{"compound": "Sr2Cu2ZrS5", "space_group": "C2/m", "system": "(10-1) surface, ending in Cu over S, from the bulk band edges", "method": "HSE06 hybrid DFT", "surface electron affinity χ [eV]": 4.33}
{"compound": "SrBi2Ta2O9", "space_group": "Aea2", "system": "(100) facet, outermost layer half a layer of O, subsurface SrBi2Ta2O3, from the bulk band edges", "method": "HSE06 hybrid DFT", "surface electron affinity χ [eV]": 4.07, "measured": "SrBi2Ta2O9 (Cmc21): surface electron affinity = 3.4 eV (film, XPS)"}
{"compound": "Cs2Na3TlO4", "space_group": "P2_1/c", "system": "(100) facet, outermost layer Na, subsurface Na and 2 Cs, from the bulk band edges", "method": "HSE06 hybrid DFT", "surface electron affinity χ [eV]": 1.05}
{"compound": "SnGeTe2", "system": "sheet", "method": "rSCAN", "remark": "doubtful", "electron affinity χ [eV]": 4.40}